Simulation summary

compound  space group  functional  result
barium bismuth vanadium oxide Ba2BiVO6  Pm  MACE-MPA-0 (machine-learned potential)  volume of the unit cell 195.5 Å³; number of formula units Z 1
magnesium titanium molybdenum oxide MgTiMoO6  P3  r2SCANh  volume of the unit cell (9 atoms) 98.46 Å³; volume per atom 10.94 Å³
Ca-Ag-Au-In compound CaAgAuIn  F-43m  GAM  volume of the unit cell (16 atoms) 369.2 Å³; volume per atom 23.08 Å³
La-Mn-Ga compound LaMnGa3  Pm-3m  DFT-r2SCAN  volume of the unit cell (5 atoms) 102.0 Å³
yttrium indium nitride YIn3N4  Pm-3m  DFT-PBE  volume of the unit cell 108.6 Å³; number of atoms in the cell 8
sodium iridium oxide Na4IrO5  P-1  DFT-r2SCAN  volume of the unit cell (Z = 2) 235.8 Å³; volume per atom 11.79 Å³
ruthenium boride Ru4B  P-6m2  DFT-r2SCAN  volume of the unit cell 486.0 Å³; number of formula units Z 8
titanium rhenium silicide TiRe2Si  Fm-3m  DFT-PBE  volume of the unit cell (Z = 4) 226.9 Å³; volume per atom 14.18 Å³
indium copper aluminum oxide InCuAl2O4  P-6m2  MACE-MPA-0 (machine-learned potential)  volume of the unit cell 91.48 Å³; number of formula units Z 1; volume per atom 11.43 Å³
Al4Si2SeS  I-4  DFT-r2SCAN  volume of the unit cell (16 atoms) 359.3 Å³
hafnium tantalum tungsten silicide HfTaW2Si4  Pmmm  DFT-PBEsol  volume of the unit cell 121.4 Å³; number of atoms in the cell 8; volume per atom 15.18 Å³
Mo-Pd-Cu-Ag compound Mo2Pd10CuAg3  Amm2  MACE-MPA-0 (machine-learned potential)  volume of the unit cell (32 atoms) 498.6 Å³; volume per atom 15.58 Å³
Mo3Mn2NiB  Fd-3m  DFT-PBE  volume of the unit cell (112 atoms) 1390 Å³; volume per atom 12.41 Å³
barium aluminum phosphide Ba3AlP3  Cmce  DFT-r2SCAN  volume of the unit cell 1718 Å³; number of atoms in the cell 56
magnesium cadmium indium sulfide MgCdIn4S8  F-43m  DFT-r2SCAN  volume of the unit cell 1282 Å³; number of formula units Z 4
Sc2ZnS  Cmcm  DFT-r2SCAN  volume of the unit cell 296.9 Å³; number of atoms in the cell 16
Pt-Ni compound PtNi2  C2/m  DFT-PBEsol  volume of the unit cell (12 atoms) 144.9 Å³
W2CoNiSi2  R-3m  HSE03  volume of the unit cell (hexagonal axes) 260.2 Å³; number of formula units Z 3
Tl3InCl6  P312  HSEsol  volume of the unit cell (Z = 1) 345.2 Å³
tungsten molybdenum sulfide WMoS4  Cmmm  DFT-r2SCAN  volume of the unit cell (12 atoms) 221.5 Å³
strontium chloride SrCl4  P-1  DFT-PBEsol  volume of the unit cell 290.1 Å³; number of atoms in the cell 10; volume per atom 29.01 Å³
BeSiAs2  Amm2  PET-OMat-S (machine-learned potential)  volume of the unit cell 621.9 Å³; number of atoms in the cell 32
Mg3Sn3Se4Te2  C2/m  SevenNet-0 (machine-learned potential)  volume of the unit cell 639.5 Å³; number of atoms in the cell 24; volume per atom 26.65 Å³
cobalt beryllium silicide Co3BeSi2  Cmmm  DFT-r2SCAN  volume of the unit cell (Z = 2) 117.7 Å³